SC16 GaAs
functional: r²SCAN + SOC
remark: The undoped crystal's own electrons and holes change the coefficient by 10 μV/K or more up to 10¹⁹ per cm³ at 300 K, up to 10¹⁹ at 600 K and up to 10²⁰ at 900 K, and the second set's often at heavier doping and lower temperature too. Those values, of which some even have their sign reversed, hang on the gap, and on giving electrons and holes the same relaxation time. r2SCAN can close a real gap
undoped conductivity over relaxation time (300 K): 0.53 ×10¹⁸ per Ω m s
undoped conductivity over relaxation time (600 K): 1.4 ×10¹⁸ per Ω m s
undoped conductivity over relaxation time (900 K): 2.8 ×10¹⁸ per Ω m s

Cu3Ag (space group #139)
functional: RPA@r²SCAN
formation energy: 0.06 eV/atom

Pr9Sb5O5 (space group P4/n)
functional: r²SCAN+rVV10
elastic constant (C16): -18.1 GPa

Rb2SrZn2Se4 (space group C2/m)
functional: r²SCAN+rVV10 shifted to the HSE06 gap
theoretical onset above band gap: 0.24 eV
onset of direct absorption at 10 per μm: 3.97 eV
direct absorption at 589 nm: 0.00 per μm
efficiency of an ideal solar cell 0.5 μm thick by direct absorption: 6.0 %

PbZrCl6 (space group C2/m)
functional: r²SCAN+rVV10
mean electron effective mass: 2.20 m_e

Ba3TaO6 (space group C2/m)
functional: DFT-r2SCAN
volume: 17.5 Å³/atom

Sc2Pd3Sn (space group P-3m1)
functional: DFT-r2SCAN
formation energy: -0.89 eV/atom

LiTiRhSn (space group #216)
functional: DFT (LDA)
volume: 14.6 Å³/atom

Ge5Si (space group I-4m2)
functional: rSCAN
theoretical smallest direct gap: 0.744 eV

Hf3TiGe2 (space group #42)
functional: DFT-PBEsol
lattice constant a: 5.203 Å
lattice constant b: 9.069 Å
lattice constant c: 9.203 Å
density: 11.14 g/cm³
mean distance to the nearest neighbour: 2.709 Å

polar orthorhombic HfO2 (space group #29), W(Hf) defect
functional: DFT-HSE06
remark: some electrons of W_Hf(-4) may be the host's own; some electrons of W_Hf(-6) may be the host's own; W_Hf(-6) may not be converged; the host may rearrange around W_Hf(-6)
transition level above valence band (-4/-6): 5.81 eV
transition level below conduction band (-4/-6): 0.28 eV

AlN (space group #216), 300 K
functional: DFT-r2SCAN
median free path (heat carriers): 170 nm
median speed (heat carriers): 6.4 km/s
median lifetime (heat carriers): 24 ps

rhombohedral RbHoS2(10-11) covered by tetragonal YSi2(101)
functional: r²SCAN+rVV10
remark: this method failed a lab check: work of separation
work of separation: 1.18 J/m²

Sr3YbRhO6 (space group #167)
functional: DFT-r2SCAN
energy above hull: 0.0 meV/atom
cohesive energy: 5.46 eV/atom
density: 6.82 g/cm³

CdZnO2 (space group #31)
functional: DFT-r2SCAN
nearest neighbours (Zn–O): 1.96 Å
nearest neighbours (Cd–O): 2.18 Å

La5Si5I3 (space group #12)
functional: r²SCAN+rVV10
states at Fermi level with spin-orbit coupling: 0.34 per eV per atom

KNa2CrO4 (space group I-42m), (100) surface, 5.7 Å film
functional: DFT-r2SCAN
mean distance to the nearest neighbour: 1.932 Å
distance between the film's outermost nuclei: 4.659 Å
shortest distance between two atoms: 1.659 Å

LuPo(110) slab (space group #225), 13.0 Å thick film
functional: PET-MAD-S 1.6 (machine-learned potential)
surface energy: 0.56 J/m2

La3CuAl3Sn2 (space group #189)
functional: DFT-r2SCAN
interband ε2 (3 eV): 16
interband ε2 (5 eV): 6.8

NH4H2PO3 (space group #14)
functional: r²SCAN+rVV10
mean Bader charge (N): -1.19 e
mean Bader charge (H): 0.35 e
mean Bader charge (P): 3.67 e
mean Bader charge (O): -1.53 e

Ag2SbPS4 (space group #8)
functional: r²SCAN shifted to the HSE06 gap
refractive index at long wavelengths: 2.83
electronic permittivity: 8.01
refractive index at 589 nm: 3.37
birefringence at long wavelengths: 0.341
birefringence at 589 nm: 0.628
onset of direct absorption at 1 per μm: 2.06 eV

In3TeSeS (space group #156)
functional: SevenNet-l3i5 (machine-learned potential)
remark: doubtful: it relaxed to a cell whose proportions differ from the given one's by over 8%
lowest optical phonon at the zone centre (negative if imaginary): 41.69 cm⁻¹

YBiV2O8 (space group #119)
functional: DFT-r2SCAN
hole mass (in the ab plane): 1.9 m_e
hole mass (along c): 0.97 m_e

HfPd6Ge (space group #65)
functional: DFT-r2SCAN
absorption of a small sphere in water (400 to 700 nm): 10 μm²/μm³
absorption of a small sphere in water (700 to 1350 nm): 3.0 μm²/μm³

amorphous Zn30.2Ge8.4In5.8O55.7
functional: r²SCAN+rVV10
remark: a learned potential made the glass
mean Born charge (Ge): 3.34 e
mean Born charge (In): 3.19 e
mean Born charge (O): -1.98 e
mean Born charge (Zn): 2.11 e

U3CrSb5 (space group #193)
functional: DFT-r2SCAN
field gradient Vzz (Cr): -0.89 ×10²¹ V/m²
field gradient's asymmetry (Cr): 0.00
quadrupole coupling size (Cr): 3.21 MHz
highest NQR line (Cr): 1.61 MHz

Ba3SrSn2 (space group Ibam)
functional: DFT-HSE06
theoretical band gap: 0.37 eV

NaSbCl2F4 (space group #84)
functional: DFT-HSE06
theoretical band gap: 5.09 eV

Ba2CaAl2P4 (space group #12), Dy(Ca) defect
functional: r²SCAN+rVV10 with HSE06 band edges
remark: 4f levels left out
transition level above valence band (+1/0): 1.00 eV
transition level below conduction band (+1/0): 0.02 eV

Sr4Sn5Si2 (space group #10)
functional: DFT-r2SCAN
electrons per atom (filled shells, Sn 5s): 1.6
band centre from the Fermi level (filled shells, Sn 5s): -7.24 eV
electrons per atom (filled shells, Sn 5p): 3.1
band centre from the Fermi level (filled shells, Sn 5p): -2.42 eV
electrons per atom (filled shells, Si 3p): 3.3
band centre from the Fermi level (filled shells, Si 3p): -3.21 eV

TiMn3RuP4 (space group Pnma)
functional: r²SCAN+rVV10
largest atomic moment: 3.43 μB
magnetisation: 0.00 T
size of the spin polarisation at Fermi level: 0.00 %
lead of parallel spins over the best other order: -78.5 meV per magnetic atom

HoScB4 (space group #191)
functional: DFT-r2SCAN
density: 6.41 g/cm³
energy above competing phases: 11 meV/atom
states at Fermi level: 0.29 per eV per atom